{"compound": "YSc2Mg3", "space_group": "P4/mmm", "method": "r2SCAN", "convex hull distance ΔE_hull [meV per atom]": 10, "crystal binding energy relative to isolated atoms [eV atom⁻¹]": 2.94, "D(E_F) [per eV per atom]": 1.01, "unrenormalised electronic heat capacity coefficient [mJ/(mol K²)]": 14.22, "ρ [g cm⁻³]": 2.81}
{"compound": "La3RuGe2", "space_group": "Pnma", "method": "r2SCAN", "convex hull distance ΔE_hull [meV per atom]": 22, "crystal binding energy relative to isolated atoms [eV atom⁻¹]": 5.09, "D(E_F) [per eV per atom]": 0.58, "unrenormalised electronic heat capacity coefficient [mJ/(mol K²)]": 8.16, "ρ [g cm⁻³]": 6.90}
{"compound": "rhombohedral Pd₂RhY₄", "space_group": "R3̄m, rhombohedral", "method": "r2SCAN", "convex hull distance ΔE_hull [meV per atom]": 70, "crystal binding energy relative to isolated atoms [eV atom⁻¹]": 5.05, "D(E_F) [per eV per atom]": 0.53, "unrenormalised electronic heat capacity coefficient [mJ/(mol K²)]": 8.82, "ρ [g cm⁻³]": 6.74}
{"compound": "tetragonal BiGa₄Au₃Ba₂", "space_group": "P4̄m2, tetragonal", "method": "r2SCAN", "convex hull distance ΔE_hull [meV per atom]": 51, "crystal binding energy relative to isolated atoms [eV atom⁻¹]": 3.38, "D(E_F) [per eV per atom]": 0.33, "unrenormalised electronic heat capacity coefficient [mJ/(mol K²)]": 7.9, "ρ [g cm⁻³]": 9.30, "SOC-corrected formation energy [eV atom⁻¹]": -0.582}